Within r²SCAN, Sr3Ga2Ge4 in C2/m is found to have a states at the Fermi level per eV per atom of its element (Sr 4d) of 0.052, a states at the Fermi level per eV per atom of its element (Ga 4s) of 0.015, a states at the Fermi level per eV per atom of its element (Ga 4p) of 0.023, a states at the Fermi level per eV per atom of its element (Ge 4s) of 0.005 and a states at the Fermi level per eV per atom of its element (Ge 4p) of 0.091.

a-Te-In (14 at.% In, balance Te) was studied in r2SCAN+rVV10 (remark: a learned potential made the glass), where its harmonic heat capacity (500 K) equals 0.197 J/(g K) and its harmonic heat capacity (600 K) equals 0.197 J/(g K).

Mobile holes (h⁺) in ordered Mg0.5Zn0.5O in P3m1 was studied in r2SCAN + spin-orbit coupling, where its Seebeck coefficient at 900 K (doping 1e+18 per cm³) equals 886 μV/K, its Seebeck coefficient at 900 K (doping 1e+19 per cm³) equals 688 μV/K, its Seebeck coefficient at 900 K (doping 1e+20 per cm³) equals 490 μV/K and its Seebeck coefficient at 900 K (doping 1e+21 per cm³) equals 295 μV/K.

Within HSE06 + spin-orbit coupling, negative charge carriers (e⁻) in KYO2 in R-3m is found to have a Seebeck coefficient at 300 K (doping 1e+18 per cm³) of -548 μV/K, a Seebeck coefficient at 300 K (doping 1e+19 per cm³) of -351 μV/K, a Seebeck coefficient at 300 K (doping 1e+20 per cm³) of -166 μV/K and a Seebeck coefficient at 300 K (doping 1e+21 per cm³) of -49 μV/K.